[r2SCANh] triclinic Y16CuGa15O48 (#2) (remark: the magnetic order is undecided): maximum on-site magnetic moment = 1.08 μ_B, magnetization = 0.03 T
[r2SCAN+rVV10] P6/mmm YGa2(10-11) on P-3m1 Cs2PtC2(10-10), fit 2: shortest nearest-neighbor distance across the interface = 3.62 Å, interfacial dipole energy = 2.48 eV
[r2SCAN] Ca3Mg7Au4 (C2/m): real part ε1 of the complex permittivity for 633 nm light = -17, ε″(633 nm) = 11
[r2SCAN] tetragonal MoRh2Pt6 (#136): L* = 90, CIE a* = 0.00, CIELAB b* (+ yellow, − blue) = 2, C*ab = 2
[r2SCAN+rVV10] monoclinic SiTeO5 (#14): ρ_calc = 5.84 g cm⁻³, formation energy with respect to competing phases = 172 meV/atom, atomization energy per atom = 4.80 eV atom⁻¹
[r2SCAN] orthorhombic Nb2WVSe8 (#65): net spin moment = 0.14 μ_B/atom
[GW (G0W0@r2SCAN)] Zn3Sn2O7 (Cmc21): calculated energy band gap = 3.35 eV
[r2SCAN+rVV10] GeWO5 (P212121): enthalpy of formation = -2.03 eV atom⁻¹
[r2SCAN shifted to the HSE06 gap] PbFCl-type NdSF: RI at 589 nm (polarization ⊥ c) = 2.49, real part of the refractive index for E ∥ c at 589 nm = 2.27; vs experimental value: refractive index = 2.04 (at 589 nm, middle principal value)
[r2SCAN+rVV10 shifted to the HSE06 gap] tetragonal BaGa2Po4 (#97): calculated absorption threshold measured from the band-gap energy = 1.37 eV, threshold energy for direct absorption of 10 per micrometer = 1.97 eV, linear absorption coefficient (direct transitions, 589 nm) = 21 per μm, ideal solar cell efficiency η (thickness L = 0.5 μm, direct absorption) = 2.6 %
[PET-MAD-S 1.6 (machine-learned potential)] Pt9AlSn2 (P4/mmm), neutral Pt vacancy (site 3 of 4), 24-atom cell, from the pure elements: formation energy E_f = 0.97 eV
[r2SCAN] monoclinic C2H5N4O3PZn (#15): r2SCAN Eg w/o SOC = 4.81 eV
[r2SCAN] ZnInGaSe2S2 (C2) (remark: signs depend on the cell's orientation): Pockels tensor component r43 (electronic part) = -2.68 pm/V, Pockels tensor component r61 (electronic part) = 2.78 pm/V, Pockels tensor component r32 (electronic part) = -2.64 pm/V, Pockels tensor component r12 (electronic part) = 2.82 pm/V, Pockels tensor component r63 (electronic part) = 0.41 pm/V, Pockels tensor component r52 (electronic part) = 0.40 pm/V
[r2SCAN shifted to the HSE06 gap with spin–orbit coupling] PH4I (P4/nmm): long-wavelength limit of the optical refractive index n∞ = 2.04, electronic part of the relative permittivity (εel) = 4.14, refractive index n (λ = 589 nm) = 2.11, long-wavelength refractive-index anisotropy = 0.035, birefringence Δn at 589 nm = 0.040, Abbe number (νd) = 19
[r2SCAN] rhombohedral Zn3Al2S6 (#146): frequency of the highest polar LO mode = 482 cm^-1
[r2SCAN+rVV10] Nb2SnC MAX phase: elastic stiffness coefficient c33 = 276 GPa, elastic stiffness coefficient c44 = 110 GPa, elastic stiffness coefficient c66 = 80.8 GPa
[r2SCAN] Hf2ON2 (P2/c): convex hull distance ΔE_hull = 96 meV/atom, atomization energy per atom = 7.40 eV atom⁻¹, ρ_calc = 10.66 g cm⁻³, formation energy E_f calculated with spin–orbit coupling (SOC) = -2.370 eV atom⁻¹
[PBEsol] tetragonal Ca2Zn3InGa4 (#115), neutral gallium on the zinc site (Ga_Zn) (8-fold site), relative to the pure elements, supercell of 30 atoms (remark: doubtful: it relaxed to a cell whose proportions differ from the given one's by over 8%): formation energy E_f = -0.11 eV
[PBEsol] IrNi5 (Cmmm), -1.5% biaxial strain in the (010) plane: net spin moment = 0.52 μ_B/atom
[r2SCAN] B2 MnNi (Pm-3m), Mn 2p core level, reference: ferromagnetic MnP, in space group 62: core-electron binding energy (CEBE) measured from the Fermi level = 639.13 eV, core-level shift = 0.43 eV, initial-state contribution to the core-level shift = -0.54 eV, core-hole screening contribution to the binding energy shift = 0.97 eV
[r2SCAN+rVV10] hexagonal zirconium(0001) deposited on β-Li3Sb(100), fit 3 (remark: this method failed a lab check: work of separation): work of separation = 1.55 J m-2
[PBEsol] orthorhombic Be2Cd3Se2Te3 (#44), at a pressure of 2 GPa (remark: doubtful): orientationally averaged electronic relative permittivity εr,∞ = 8.079, isotropically averaged refractive index n(λ → ∞) = 2.842
[r2SCAN] hexagonal Zr3Pd2ZnAl3 (#189): real part ε1 of the complex permittivity for 633 nm light = -2.5, ε″(633 nm) = 22
[r2SCAN+rVV10] orthorhombic FrAsS3 (#71): hole effective mass along the a axis = 0.75 m0, hole mass parallel to the c-axis = 3.4 m0, m*h,b = 8.8 m0
[r2SCAN+rVV10] orthorhombic Fr2Cu2HfSe4 (#21): Vzz at the Se nucleus = 11.8 ×10²¹ V/m², EFG asymmetry (Se) = 0.67
[r2SCAN] Mg2Ag3Ga4 (C2/m): mean Bader charge on magnesium atoms = 1.58 e, mean Bader charge on silver atoms = -0.55 e, mean Bader charge on gallium atoms = -0.37 e
[HSE06] BaLaCd2Zn2 (P-3m1): enthalpy of formation = -0.34 eV atom⁻¹
[r2SCAN] tetragonal Hf2ZnIn (#123): unscreened Drude plasma energy = 4.16 eV, minimum unscreened plasma energy over polarizations = 2.97 eV, position of the lowest plasmon resonance = 14.31 eV, −ε′/ε″ (633 nm) = 0.01, solar absorptance of an opaque sample = 44 %, visible transmittance T_vis at a film thickness of 10 nm = 31 %
[r2SCAN] Mg2Ag5Al (Pbam): magnitude of the Al quadrupole coupling constant = 2.80 MHz, highest ν_NQR(Al) = 0.753 MHz
[r2SCAN with spin–orbit coupling] rhombohedral AuSiP (#160) (remark: The undoped crystal's own electrons and holes change the coefficient by 10 μV/K or more up to 10¹⁹ per cm³ at 900 K, and the second set's often at heavier doping and lower temperature too. Those values hang on the gap, and on giving electrons and holes the same relaxation time. r2SCAN usually makes a gap too narrow. HSE06 gives these bands a gap of 1.34 eV): intrinsic Seebeck coefficient at 600 K = -466 uV/K, intrinsic Seebeck coefficient at 900 K = -304 uV/K
[HSE06 with spin–orbit coupling] tetragonal SnGeSi2 (#122): intrinsic σ/τ along the a axis at 600 K = 0.00056 ×10¹⁸ per Ω m s, intrinsic σ/τ along the a axis at 900 K = 0.027 ×10¹⁸ per Ω m s, undoped conductivity σ along lattice vector c divided by scattering time τ at 600 K = 0.00041 ×10¹⁸ per Ω m s, undoped conductivity σ along lattice vector c divided by scattering time τ at 900 K = 0.022 ×10¹⁸ per Ω m s
[r2SCAN] B2 VFe: reflectivity at 450 nm = 52 %, reflectivity at 550 nm = 46 %, reflectivity at 633 nm = 47 %, reflectivity at 650 nm = 48 %